At the PET-OMat-S (machine-learned potential) level, Ni2RuWGe2 (space group P4mm, #99) shows an elastic constant C44 of 56.54 GPa and a Poisson's ratio (Hill average) of 0.410.

At the PET-OMat-S+D3(BJ) (machine-learned potential) level, Ca6SeS5 (space group P-62m) shows an elastic constant C44 of 39.42 GPa, a Poisson's ratio (Hill average) of 0.231, a longitudinal speed of sound in a polycrystal of 6.142 km/s, a transverse speed of sound in a polycrystal of 3.635 km/s and an elastic Debye temperature of 420.3 K.

According to MACE-MPA-0 (machine-learned potential), ZnSnTeO6 (space group P312) has an elastic constant C44 of 28.82 GPa, a Poisson's ratio (Hill average) of 0.333, a longitudinal speed of sound in a polycrystal of 5.310 km/s, a transverse speed of sound in a polycrystal of 2.660 km/s and an elastic Debye temperature of 384.6 K.

According to r2SCAN, Co2W (space group Fd-3m, #227) has an elastic constant C44 of 91.08 GPa, a largest spin moment on one atom of 1.813 μB, a Poisson's ratio (Hill average) of 0.336, a longitudinal speed of sound in a polycrystal of 5.061 km/s, a transverse speed of sound in a polycrystal of 2.516 km/s and an elastic Debye temperature of 364.4 K.

At the SevenNet-0 (machine-learned potential) level, CuYP (space group P-6m2, #187) shows an elastic constant C44 of 22.83 GPa, a Poisson's ratio (Hill average) of 0.331, a longitudinal speed of sound in a polycrystal of 4.548 km/s, a transverse speed of sound in a polycrystal of 2.287 km/s and an elastic Debye temperature of 292.5 K.

At the MACE-MPA-0 (machine-learned potential) level, TiCdTeO6 (space group P312, #149) shows an elastic constant C44 of 33.53 GPa, a Poisson's ratio (Hill average) of 0.313, a longitudinal speed of sound in a polycrystal of 5.579 km/s, a transverse speed of sound in a polycrystal of 2.911 km/s and an elastic Debye temperature of 415.5 K.

According to LDA, NiSi2 (space group Fm-3m, #225) has an elastic constant C44 of 78.71 GPa, a Poisson's ratio (Hill average) of 0.350, a longitudinal speed of sound in a polycrystal of 6.926 km/s, a transverse speed of sound in a polycrystal of 3.329 km/s and an elastic Debye temperature of 476.2 K.

According to PBEsol, B1 SrO has an elastic constant C44 of 54.80 GPa, a Poisson's ratio (Hill average) of 0.238, a longitudinal speed of sound in a polycrystal of 5.827 km/s, a transverse speed of sound in a polycrystal of 3.415 km/s and an elastic Debye temperature of 440.1 K. In the lab, it shows a C44 of 56 GPa (NaCl type, single crystal, 298 K), a Poisson's ratio of 0.21 (cubic, 293 K, polycrystal average from single-crystal data), a longitudinal speed of sound of 5.674 km/s (300 K, Hill average of single-crystal elastic constants), a transverse speed of sound of 3.49 km/s (240 K, Hill average of single-crystal elastic constants) and a Debye temperature of 446 K (rock salt, calorimetric, from very high temperature heat capacity).

At the MACE-MPA-0 (machine-learned potential) level, LaPtAlO6 (space group P312) shows an elastic constant C44 of 49.68 GPa, a Poisson's ratio (Hill average) of 0.341, a longitudinal speed of sound in a polycrystal of 5.478 km/s, a transverse speed of sound in a polycrystal of 2.693 km/s and an elastic Debye temperature of 381.2 K.

According to PET-OMat-S (machine-learned potential), V3HfB8 (space group P6/mmm, #191) has an elastic constant C44 of 220.1 GPa, a Poisson's ratio (Hill average) of 0.159, a longitudinal speed of sound in a polycrystal of 9.068 km/s, a transverse speed of sound in a polycrystal of 5.775 km/s and an elastic Debye temperature of 930.5 K.

According to PET-OMat-S (machine-learned potential), AuNb8 (space group I4/mmm, #139) has an elastic constant C44 of 37.89 GPa, a Poisson's ratio (Hill average) of 0.386, a longitudinal speed of sound in a polycrystal of 4.948 km/s, a transverse speed of sound in a polycrystal of 2.132 km/s and an elastic Debye temperature of 272.5 K.

At the MACE-MPA-0 (machine-learned potential) level, Al3CuY2 (space group P3m1, #156) shows an elastic constant C44 of 53.99 GPa, a Poisson's ratio (Hill average) of 0.213, a longitudinal speed of sound in a polycrystal of 5.572 km/s, a transverse speed of sound in a polycrystal of 3.365 km/s and an elastic Debye temperature of 404.7 K.

According to MACE-MPA-0 (machine-learned potential), Ru5ZrSi4 (space group P4/mmm, #123) has an elastic constant C44 of 62.95 GPa, a Poisson's ratio (Hill average) of 0.339, a longitudinal speed of sound in a polycrystal of 6.622 km/s, a transverse speed of sound in a polycrystal of 3.265 km/s and an elastic Debye temperature of 457.1 K.

At the SevenNet-0 (machine-learned potential) level, Al2Co2Ge (space group P-3m1, #164) shows an elastic constant C44 of 49.20 GPa, a Poisson's ratio (Hill average) of 0.333, a longitudinal speed of sound in a polycrystal of 5.691 km/s, a transverse speed of sound in a polycrystal of 2.846 km/s and an elastic Debye temperature of 399.7 K.

According to PET-OMAD-S (machine-learned potential), ordered GeS0.2Se0.4Te0.4 (space group R3m, #160) has an elastic constant C44 of 34.41 GPa, a Poisson's ratio (Hill average) of 0.254, a longitudinal speed of sound in a polycrystal of 3.624 km/s, a transverse speed of sound in a polycrystal of 2.083 km/s and an elastic Debye temperature of 242.1 K.

At the PET-OMAD-S (machine-learned potential) level, BiRu2BaP (space group I4mm, #107) shows an elastic constant C44 of 42.09 GPa, a Poisson's ratio (Hill average) of 0.245, a longitudinal speed of sound in a polycrystal of 3.728 km/s, a transverse speed of sound in a polycrystal of 2.166 km/s and an elastic Debye temperature of 253.9 K.